BiAl₂Sb₂ in No. 156, gap: HSE06, wavelength: 365, period: 100, width: 30, height: 150 by r²SCAN, with independent particles -> thin-film refractive index (n) at λ = 365 nm 3.66, film extinction coefficient at 365 nm 1.99